First-principles data

| Crystal | Space group | Case | Functional | CBM depth below vacuum [eV] |
|---|---|---|---|---|
| Ti3O5 | C2/m | (010) surface, ending in Ti3O5 over Ti3O5, from the bulk band edges | r2SCAN+U | 3.2 |